MACE-MPA-0 (machine-learned potential) gives tetragonal HfSc<sub>2</sub>Ru<sub>3</sub> (P4/mmm) a lowest Γ-point phonon frequency excluding acoustic modes (imaginary reported as negative) of 77.15 1/cm.
r²SCAN+rVV10 and r²SCAN predicts that BS (P-3m1) has a Fröhlich coupling constant α for electrons of 0.114, an electron polaron binding energy E<sub>p</sub> of 9.7 meV, a polaron effective mass m*<sub>p</sub> (electron) of 0.46 m₀, a hole polaron coupling constant (Froehlich alpha) of 0.151, a hole polaron stabilization energy of 13 meV and a hole polaron effective mass of 0.65 m₀.
r2SCAN gives rhombohedral V<sub>3</sub>Cr<sub>3</sub>Ge<sub>2</sub> (R32) a stiffness matrix element C<sub>11</sub> of 289 GPa, a stiffness matrix element C<sub>12</sub> of 42.2 GPa, a stiffness matrix element C<sub>13</sub> of 32.8 GPa, a stiffness matrix element C<sub>33</sub> of 252 GPa, a stiffness matrix element C<sub>44</sub> of 133 GPa and a stiffness matrix element C<sub>14</sub> of 16.9 GPa.
r2SCAN gives melt-quenched amorphous Si<sub>0.73</sub>O<sub>0.09</sub>H<sub>0.18</sub> (2.255 g/cc) (remark: a learned potential made the glass) a static relative permittivity of 13.371.
PET-OMat-S (machine-learned potential) gives D022 NbAl<sub>3</sub> (uniaxially strained by -1% along [100]) (remark: without LO-TO splitting) a top zone-centre optical mode of 355 1/cm.
HSE06 predicts that Bi2FeIrO8 (Cmmm) has a calculated bandgap energy of 0.0 eV.
r2SCAN predicts that hexagonal Tb<sub>3</sub>WO<sub>6</sub>(BO<sub>3</sub>) (P6<sub>3</sub>) (at T = 600 K) has a third- to second-order force ratio F<sub>3</sub>/F<sub>2</sub> in percent at classical thermal displacements of 20, a four-phonon percentage of the total scattering rate of heat-carrying phonons of 9 and a coherences' conductivity κ<sub>C</sub> as a percentage of total lattice thermal conductivity of 34.
PBEsol predicts that In2Al2AsP3 (P-4m2) has a C<sub>33</sub> of 104.3 GPa, a C<sub>44</sub> of 48.32 GPa, a Poisson's ratio ν<sub>H</sub> in the Hill approximation of 0.283, an empirically estimated Vickers hardness of 5.578 GPa, a speed of sound (longitudinal, polycrystalline) of 5.527 km/s and a v<sub>t</sub> (polycrystal) of 3.040 km/s.
r²SCAN with HSE06 band edges predicts that N vacancy in BaSi6ON8 (Imm2) (site 4c at 0.23 0 0.44, in the growth that favours it most) (remark: further charges may be stable) has a ΔH<sub>f</sub> (E<sub>F</sub> = E<sub>VBM</sub> + E<sub>g</sub>/2) of 1.92 eV.
r²SCAN+rVV10 predicts that melt-quenched amorphous Ga<sub>0.1</sub>As<sub>0.16</sub>Te<sub>0.74</sub> (remark: a learned potential made the glass) has a density ρ of 5.53 g/cm³.
r²SCAN with spin–orbit coupling gives p-type carriers in triclinic LiH<sub>2</sub>C<sub>5</sub>O<sub>4</sub> (P-1) (remark: The holes are so heavy that they may hop rather than move in bands, which the calculation assumes) a thermopower at 600 K for a doping level of 1e+18 cm⁻³ of 765 μV K⁻¹, a thermopower at 600 K for a doping level of 1e+19 cm⁻³ of 566 μV K⁻¹, a thermopower at 600 K for a doping level of 1e+20 cm⁻³ of 368 μV K⁻¹ and a thermopower at 600 K for a doping level of 1e+21 cm⁻³ of 167 μV K⁻¹.
r2SCAN predicts that Heusler MnCo<sub>2</sub>Ge has a lowest Γ-point phonon frequency excluding acoustic modes (imaginary reported as negative) of 222.7 1/cm.
r²SCAN+rVV10 gives melt-quenched amorphous B<sub>0.63</sub>Si<sub>0.37</sub>O<sub>1.69</sub> (remark: a learned potential made the glass) a density ρ of 2.025 g/cm³, an elastic modulus (E) of 34.070 GPa, an average cation CN of 3.368, a mean bond length ⟨d⟩ of 1.478 Å and a formation energy E<sub>f</sub> of -2.697 eV atom⁻¹.
PET-OMat-S (machine-learned potential) gives Cs4Mg2SnSi (Amm2) an E<sub>f</sub> of 0.0 eV atom⁻¹.
r²SCAN with HSE06 band edges gives Mo on Mg's site in Mg2Mo3O8 (P63mc) (site 2b at 1/3 2/3 0.44) (remark: further charges may be stable) a no. of unpaired e⁻ (charge +3) of 1, a no. of unpaired e⁻ (charge +2) of 2, a no. of unpaired e⁻ (charge +1) of 3 and a no. of unpaired e⁻ (charge 0) of 2.
r²SCAN+rVV10 predicts that a (21-31)-oriented surface of rhombohedral Sc<sub>3</sub>AlO<sub>6</sub> (R-3) has a surface ionisation energy of 6.1 eV.
r²SCAN+rVV10 with HSE06 band edges gives O on I's site in ReI3 (P21/m) (site 2e at 0.46 0.25 0.56) an ε(0/−1) − E<sub>v</sub> of 0.96 eV and an E<sub>c</sub> − ε(0/−1) of 0.37 eV.
HSE06 gives Si(111)/Y<sub>3</sub>Si<sub>5</sub>(0001) heterointerface with Al atoms occupying Si sites (sheet concentration of 1.3×10¹⁴ atoms/cm²) (remark: an idealized interface; the same calculation in r2SCAN failed its lab check) a change in n-type Schottky barrier height (doped − undoped) of 0.30 eV.
r²SCAN+U shifted to the HSE06 gap gives monoclinic Na<sub>2</sub>CoTeO<sub>6</sub> (Cc) a direct absorption edge (α = 1 μm⁻¹) of 3.23 eV, a calculated absorption threshold measured from the band-gap energy of 0.01 eV, a direct absorption edge (α = 10 μm⁻¹) of 3.55 eV, an α<sub>dir</sub>(589 nm) of 0.00 per μm and an ideal solar conversion efficiency of a 0.5 micron thick PV cell without phonon-assisted absorption of 2.6 %.
r2SCAN gives NaCaTiTaO6 (Pc) a volume per atom of 11 Å3/atom.
r2SCAN predicts that orthorhombic HfIr<sub>6</sub>Al<sub>5</sub> (Immm) has a DOS at the Fermi level of 0.24 per eV per atom.
r2SCAN predicts that Bi5CuS8 (C2) has a maximum phonon frequency of 316 1/cm, a frequency of the highest longitudinal optical (LO) mode at the Γ point of 316 1/cm, a phonon band centre of 149 1/cm, an equivalent Debye temperature for the first phonon frequency moment of 286 K, a widest gap in the phonon density of states of 7 1/cm and a zero-point energy of 27.7 meV atom⁻¹.
r²SCAN+rVV10 gives CoAl(110) on TiN(001) (rock salt structure) a W<sub>sep</sub> of 2.06 J m-2, a W<sub>adh</sub> (upper limit 2 × metal surface energy) of 2.06 J m-2, a contact angle θ of 103 degrees and an interfacial distance of 2.20 Å.
r²SCAN+rVV10 predicts that Ca3CdBr6Cl2 (C2/m) has a principal EFG component V<sub>zz</sub> at the Cd site of -1.84 ×10²¹ V/m², a η<sub>Q</sub>(Cd) of 0.79, a principal EFG component V<sub>zz</sub> at the Cl site of -4.85 ×10²¹ V/m², a η<sub>Q</sub>(Cl) of 0.64, a size of the Cl NMR quadrupolar coupling C<sub>Q</sub> of 9.58 MHz and a highest NQR transition frequency for Cl of 5.11 MHz.
r2SCAN predicts that Sr2CeCu2S5 (C2/m) has an E<sub>f</sub> of -1.7 eV atom⁻¹.
r²SCAN+rVV10 gives tetragonal Ag<sub>2</sub>MgGeSe<sub>4</sub> (P-42m) an E<sub>f</sub> of -0.5 eV atom⁻¹.
r2SCAN gives tetragonal La<sub>2</sub>Mo<sub>3</sub>O<sub>12</sub> (P-42<sub>1</sub>m) an E<sub>f</sub> of -2.7 eV atom⁻¹. In experiments on La2Mo3O12 (monoclinic, C2/c), the formation enthalpy is -4324 kJ/mol.
r2SCAN gives Hf2ZrCu4Si4 (Immm) an interband part of Im ε(ω) at a photon energy of 0.5 eV of 39, an interband part of Im ε(ω) at a photon energy of 0.75 eV of 23, an interband part of Im ε(ω) at a photon energy of 1 eV of 20, an interband part of Im ε(ω) at a photon energy of 1.25 eV of 20, an interband part of Im ε(ω) at a photon energy of 1.5 eV of 17 and an interband part of Im ε(ω) at a photon energy of 2 eV of 19.
r²SCAN+rVV10 predicts that Cu2GeTe3 (Imm2) has a calculated bandgap energy of 0.0 eV.
r2SCAN predicts that tetragonal Cr<sub>6</sub>MnFe (P4/mmm) has a mean imaginary part of the interband dielectric function from 800 to 2500 nm of 24.
r2SCAN predicts that monoclinic Li<sub>4</sub>PtIrO<sub>6</sub> (C2) has a formation energy relative to the convex hull of 28 meV atom⁻¹, a cohesion energy of 4.51 eV atom⁻¹, a density ρ of 7.65 g/cm³, a formation energy with SOC of -1.521 eV atom⁻¹ and a cohesive energy per atom with spin-orbit coupling (SOC) of 4.43 eV atom⁻¹.
r2SCAN gives the (010) surface of Hg5O4Cl2 (Ibam) (ending in Hg over HgO2) a Δz of surface Hg (positive away from the slab center) of -0.22 Å.